DFT results

- Sc7ZrMo12O48 (P1): r²SCAN unit cell volume 1246 Å³, number of formula units Z 1, volume per atom 18.32 Å³
- LuBr2Cl (P1): rVV10 unit cell volume (Z = 2) 251.8 Å³
- monoclinic GaAlN2 (P2/m): PET-OMat-S (machine-learned potential) unit cell volume 96.82 Å³, number of formula units Z 2, volume per atom 12.10 Å³
- GdTiTaO6 (P312): r²SCAN unit cell volume (9 atoms) 114.4 Å³, volume per atom 12.71 Å³
- triclinic C16H12BrMnN2O3S (P-1): r²SCAN+rVV10 unit cell volume (72 atoms) 828.7 Å³, volume per atom 11.51 Å³
- trigonal Mg5HgTe6 (P3m1): PET-OMat-S (machine-learned potential) unit cell volume 419.4 Å³, number of formula units Z 1
- orthorhombic TaSi2 (Cmcm): PET-OMAD-S (machine-learned potential) (remark: doubtful: it relaxed to a cell whose proportions differ from the given one's by over 8%) unit cell volume (12 atoms) 175.1 Å³
- Cd3BeS4 (I-42m): HSE06 unit cell volume 353.1 Å³, number of atoms in the cell 16, volume per atom 22.07 Å³